Formula	Space group	Functional	Remark	Result	lab value
C$_{12}$H$_{12}$CdO$_{6}$	C2/c	r2SCAN+rVV10	-	energy above the hull (EAH) 148 meV per atom; cohesive energy 4.96 eV/atom; ρ$_{calc}$ 2.07 g/cc	-
O7 P2 Pu1	Pa-3	r2SCAN+U	-	energy above the hull (EAH) 23 meV per atom; ρ$_{calc}$ 4.03 g/cc	density 4.37 g/cm³ (cubic)
Al2 Ga1 Te3	C2/m	r2SCAN+rVV10	-	energy above the hull (EAH) 10 meV per atom; cohesive energy 3.44 eV/atom; ρ$_{calc}$ 4.49 g/cc; E$_{form}$ (SOC) -0.423 eV/atom	-
Ge2 Hg6 O7	C2/m	DFT-r2SCAN	-	energy above the hull (EAH) 0.0 meV per atom; cohesive energy 2.95 eV/atom; ρ$_{calc}$ 8.92 g/cc; E$_{form}$ (SOC) -0.917 eV/atom	-
caesium hydride (CsH)	Cmcm	r2SCAN+rVV10	-	energy above the hull (EAH) 16 meV per atom; cohesive energy 1.84 eV/atom; ρ$_{calc}$ 3.94 g/cc	CsH (Fm-3m): cohesive energy 82.7 kcal/mol, or 1.79 eV per atom (298 K); CsH (rock salt, Fm-3m): density 3.42 g/cm³ (direct determination)
Ba8 Cl1 Sb5	I-4	r2SCAN+rVV10	-	energy above the hull (EAH) 17 meV per atom; cohesive energy 3.88 eV/atom; ρ$_{calc}$ 5.16 g/cc; E$_{form}$ (SOC) -1.517 eV/atom	-
C$_{28}$H$_{29}$NO$_{5}$	P1	r2SCAN+rVV10	-	energy above the hull (EAH) 205 meV per atom; cohesive energy 4.96 eV/atom; ρ$_{calc}$ 1.37 g/cc	-
RaCmCl5	C2/c	r2SCAN+rVV10	Two compounds that might be among its lowest competing phases, Ra4Cm3Cl16 (structure by analogy, space group R-3, with 46 atoms in its primitive cell) and Ra9Cm6Cl34 (structure by analogy, space group I4/m, with 49 atoms in its primitive cell), went uncalculated, so the energy above the hull may be too low	energy above the hull (EAH) 0.0 meV per atom	-
ordered Hg$_{0.5}$Zn$_{0.5}$Te	Cm	r2SCAN+rVV10	-	energy above the hull (EAH) 8 meV per atom; cohesive energy 2.20 eV/atom; ρ$_{calc}$ 6.94 g/cc; E$_{form}$ (SOC) -0.345 eV/atom	-
Cs1 Na1 O4 Zn3	Cm	DFT-r2SCAN	-	energy above the hull (EAH) 20 meV per atom; cohesive energy 3.49 eV/atom; ρ$_{calc}$ 5.41 g/cc	-
Cl6 Cs1 Mg1 Rh1	P312	r2SCAN+rVV10	-	energy above the hull (EAH) 43 meV per atom; cohesive energy 3.49 eV/atom; ρ$_{calc}$ 2.97 g/cc	-
Nb2 O6 Sc1	P2$_{1}$/c	DFT-r2SCAN	-	energy above the hull (EAH) 46 meV per atom; cohesive energy 6.90 eV/atom; ρ$_{calc}$ 5.08 g/cc	-
Fe1 Mo1 Nb1 O6	P4$_{2}$nm	r2SCAN+U	-	energy above the hull (EAH) 56 meV per atom; ρ$_{calc}$ 5.51 g/cc	-
cupric ferrite (CuFe$_{2}$O$_{4}$)	P4$_{1}$22	r2SCAN+U	-	energy above the hull (EAH) 43 meV per atom; ρ$_{calc}$ 5.37 g/cc	CuFe2O4 (spinel): density 5.35 g/cm³ (X-ray density)
C$_{18}$H$_{16}$ClN$_{2}$OP	P-1	r2SCAN+rVV10	-	energy above the hull (EAH) 225 meV per atom; cohesive energy 5.05 eV/atom; ρ$_{calc}$ 1.42 g/cc	-
As1 Ge1 S1	Pnna	r2SCAN+rVV10	-	energy above the hull (EAH) 0.0 meV per atom; cohesive energy 3.65 eV/atom; ρ$_{calc}$ 4.12 g/cc	-
C$_{5}$H$_{6}$N$_{4}$O$_{5}$	P2$_{1}$/c	r2SCAN+rVV10	-	energy above the hull (EAH) 531 meV per atom; cohesive energy 4.51 eV/atom; ρ$_{calc}$ 1.86 g/cc	-
C$_{16}$H$_{22}$O$_{2}$	P-1	r2SCAN+rVV10	-	energy above the hull (EAH) 155 meV per atom; cohesive energy 4.66 eV/atom; ρ$_{calc}$ 1.24 g/cc	-
NaLiUCl6	P-31c	r2SCAN+U	-	energy above the hull (EAH) 0.0 meV per atom; ρ$_{calc}$ 3.37 g/cc	-
Na2 O8 P2 V1	P2$_{1}$/c	r2SCAN+U	-	energy above the hull (EAH) 9 meV per atom; ρ$_{calc}$ 2.99 g/cc	-
Ca1 Nb2 O4	Pbcm	DFT-r2SCAN	-	energy above the hull (EAH) 0.0 meV per atom; cohesive energy 6.69 eV/atom; ρ$_{calc}$ 5.47 g/cc	-
Ca2 H8 Hf1	Imm2	DFT-r2SCAN	-	energy above the hull (EAH) 0.0 meV per atom; cohesive energy 3.22 eV/atom; ρ$_{calc}$ 4.27 g/cc; E$_{form}$ (SOC) -0.560 eV/atom	-
orthorhombic lithium titanium oxyphosphate	-	DFT-r2SCAN	-	energy above the hull (EAH) 0.0 meV per atom; cohesive energy 5.82 eV/atom; ρ$_{calc}$ 3.23 g/cc	-
Ag4 F1 S1	P-1	DFT-r2SCAN	-	energy above the hull (EAH) 29 meV per atom; cohesive energy 3.01 eV/atom; ρ$_{calc}$ 7.85 g/cc	-